Formula & Space group & Method & Remark & Result \\
\hline
NbWCN & P3m1, trigonal & DFT (PBEsol) & - & unit cell volume 42.22 Å³; number of formula units Z 1 \\
CsLu₃O₄Br₂ & P4/mmm, tetragonal & r²SCAN+rVV10 & - & unit cell volume 196.8 Å³; number of formula units Z 1 \\
Li₂V₂Se₃S & P3m1, trigonal & DFT (r2SCAN) & - & conventional cell volume 131.2 Å³; number of formula units Z 1 \\
Ge₃Si₃N₈ & P6̄, hexagonal & DFT (r2SCAN) & - & unit cell volume 158.4 Å³; number of formula units Z 1; volume per atom 11.31 Å³ \\
Mg₂SSe & R3̄m, rhombohedral & r²SCAN-L & - & unit-cell volume (hexagonal axes) 224.5 Å³; number of formula units Z 3; volume per atom 18.71 Å³ \\
ZrTiNiSi₃ & Amm2, orthorhombic & DFT (PBEsol) & - & unit cell volume (12 atoms) 177.2 Å³ \\
ZrNb8 & P-31m & DFT (r2SCAN) & - & cell volume 166.7 Å³; number of atoms in the cell 9 \\
Cs₂IBr & P4/mmm, tetragonal & r²SCAN+rVV10 & - & unit cell volume 170.4 Å³; number of formula units Z 1 \\
Ca₃Al₂Si₆ & P3̄m1, trigonal & DFT (r2SCAN) & - & unit cell volume 233.0 Å³; number of atoms in the cell 11 \\
LuNi₄Sn & F4̄3m, cubic & DFT (PBEsol) & - & unit cell volume (24 atoms) 328.1 Å³; volume per atom 13.67 Å³ \\
InGaSSe & Pmn2₁, orthorhombic & vdW-DF2 & doubtful: it relaxed to a cell whose proportions differ from the given one's by over 8% & cell volume 228.0 Å³; number of atoms in the cell 8 \\
Cu₃In & I4/mmm, tetragonal & hybrid DFT (HSE06) & - & unit cell volume 114.4 Å³; number of formula units Z 2; volume per atom 14.30 Å³ \\
Pt₂Te₃ & R3̄m, rhombohedral & r²SCAN+rVV10 & - & volume of the conventional unit cell (hexagonal axes, 30 atoms) 722.4 Å³ \\
PbSn₃As₄ & Cmmm, orthorhombic & DFT (r2SCAN) & - & unit cell volume 389.9 Å³; number of formula units Z 2 \\
TaCo₂As₃ & Pnma, orthorhombic & r²SCAN+rVV10 & - & cell volume V (Z = 4) 350.6 Å³ \\
SrCa₂YPt & P4/mmm, tetragonal & DFT (r2SCAN) & - & volume of the conventional unit cell 181.6 Å³; number of formula units Z 1 \\
B2 NiAl & Pm3̄m, cubic & DFT (LDA) & - & volume of the unit cell (2 atoms) 22.84 Å³ \\
KCuFe₂O₄ & P3̄m1, trigonal & r²SCAN+U & - & unit-cell volume 95.92 Å³; number of atoms in the cell 8; volume per atom 11.99 Å³ \\
GeTiO₄ & P2₁, monoclinic & DFT (LDA) & doubtful & volume of the conventional unit cell (Z = 2) 194.4 Å³; volume per atom 16.20 Å³ \\
KRuO3 & Pm-3m & PET-OMat-S (machine-learned potential) & - & volume of the unit cell (Z = 1) 59.94 Å³ \\
HoEu₂Rh₂Ge₃ & Cmcm, orthorhombic & PBE+U & - & unit cell volume 717.1 Å³; number of atoms in the cell 32 \\
LaPd2GeSi & I4mm & hybrid DFT (HSE06) & - & unit cell volume (Z = 2) 187.8 Å³ \\
Sr₂LuBiO₆ & Fm3̄m, cubic & r²SCAN+D3(BJ) & - & volume of the unit cell 590.0 Å³; number of formula units Z 4 \\
rock-salt TiC & - & DFT (LDA) & - & volume of the conventional unit cell (8 atoms) 77.60 Å³ \\
Na₂US₃ & C2/m, monoclinic & DFT (PBEsol) & - & volume of the conventional unit cell (Z = 4) 533.2 Å³ \\
AgPdMoCl6 & C2/m & r²SCAN+U+rVV10 & - & unit cell volume 839.2 Å³; number of formula units Z 4; volume per atom 23.31 Å³ \\
CaSnN₂ & R3̄m, rhombohedral & DFT (PBEsol) & - & unit-cell volume (hexagonal axes, Z = 3) 225.0 Å³ \\
AlGeTe₃ & P3̄1m, trigonal & r²SCAN+D4 & - & cell volume 301.3 Å³; number of atoms in the cell 10 \\
Ti5Ga2C3 & R-3m & DFT (r2SCAN) & - & cell volume (hexagonal axes, Z = 3) 388.2 Å³ \\
Tb₄Sc₃Se₇ & R3̄m, rhombohedral & DFT (r2SCAN) & - & cell volume V (hexagonal axes, Z = 3) 940.4 Å³ \\
PdCu3Ga3 & P63/m & PET-OMAD-S (machine-learned potential) & - & volume of the conventional unit cell (14 atoms) 186.1 Å³ \\
PtNi₇ & P6̄m2, hexagonal & EAM (force field) & - & unit cell volume (8 atoms) 88.96 Å³; volume per atom 11.12 Å³ \\